Computed values

* C28H28P6 (space group P-1): r2SCAN+rVV10 mean Bader charge on carbon atoms -0.19 e, mean Bader charge on hydrogen atoms 0.05 e, mean Bader charge on phosphorus atoms 0.67 e
* FeCu4Zn5 (space group P4/mmm): r²SCAN mean Bader charge on iron atoms 0.13 e, mean Bader charge on copper atoms -0.16 e, mean Bader charge on zinc atoms 0.10 e
* ruthenium hafnium silicide Ru2HfSi (space group P4/mmm): r²SCAN mean Bader charge on ruthenium atoms -0.90 e, mean Bader charge on hafnium atoms 1.64 e, mean Bader charge on silicon atoms 0.16 e
* Hf-Mo-Pd compound Hf6MoPd (space group I4/mmm): r²SCAN mean Bader charge on hafnium atoms 0.48 e, mean Bader charge on molybdenum atoms -1.26 e, mean Bader charge on palladium atoms -1.62 e